First-principles data

Ti2Ta2Co4Al5Ni3 in Cm by PBEsol → unit-cell volume 420.5 Å³, number of atoms in the cell 32
WMo5N3 in P3m1 by HSE06 → unit-cell volume 105.7 Å³, number of formula units Z 1
MgNiO2 in P3m1 by SevenNet-0 (machine-learned potential) → unit-cell volume 114.0 Å³, number of atoms in the cell 12
Nb7Ir6 in R-3m by PET-OMAD-S (machine-learned potential) → unit-cell volume (hexagonal axes) 632.4 Å³, number of atoms in the cell 39, volume per atom 16.21 Å³
wurtzite ZnS in P63mc by PBEsol → unit-cell volume (4 atoms) 76.93 Å³
Rb2AgInCl6 double perovskite by r²SCAN+rVV10 → unit-cell volume 1103 Å³, number of formula units Z 4
MnFeVTe3 in R3m by PBE → unit-cell volume (hexagonal axes, Z = 3) 402.5 Å³
BaLiSn in P6_3/mmc by vdW-DF-C09 → unit-cell volume (Z = 2) 187.8 Å³, volume per atom 31.29 Å³
ZrPtS4 in I41md by PET-MAD-S 1.6 (machine-learned potential) → unit-cell volume (24 atoms) 499.6 Å³, volume per atom 20.82 Å³
FeCoSb4 in P2/m by PBEsol → unit-cell volume (6 atoms) 117.0 Å³
PtPd6Ag2 in C2/m by PBEsol → unit-cell volume (Z = 2) 269.8 Å³, volume per atom 14.99 Å³
Ga2AlN2Sb in Cm by HSE12s → unit-cell volume (12 atoms) 181.4 Å³
L12 TaIr3 in Pm-3m by PBE → unit-cell volume 60.31 Å³, number of atoms in the cell 4
hexagonal InMnO3 in P6_3cm by PBE+U → unit-cell volume (Z = 6) 363.3 Å³
ZnInF3 in Pm-3m by r2SCAN → unit-cell volume 69.75 Å³, number of formula units Z 1
NbVC in I-42d by HSE06 → unit-cell volume 298.8 Å³, number of formula units Z 8, volume per atom 12.45 Å³
Li3La2BiTe2O12 in I4_122 by r2SCAN → unit-cell volume 2048 Å³, number of formula units Z 8
NiCo3(PO4)4 in Pm by r²SCAN+U → unit-cell volume (24 atoms) 262.3 Å³, volume per atom 10.93 Å³
MgS in P4_2/mnm by PBEsol → unit-cell volume 188.3 Å³, number of formula units Z 4
MnPo2O6 in P2_1/c by r²SCAN+U → unit-cell volume (18 atoms) 250.9 Å³, volume per atom 13.94 Å³
Li3Ho2YTe6 in C2/m by r²SCAN+rVV10 → unit-cell volume 675.4 Å³, number of formula units Z 2, volume per atom 28.14 Å³
Ba2LaTaO6 in C2/m by TM → unit-cell volume (Z = 2) 322.8 Å³
SrPtZn2 in R-3m by HISS → unit-cell volume (hexagonal axes) 269.4 Å³, number of atoms in the cell 12, volume per atom 22.45 Å³
Mg2Rh4ZnSi in P4/mmm by MACE-MPA-0 (machine-learned potential) → unit-cell volume (8 atoms) 111.8 Å³, volume per atom 13.97 Å³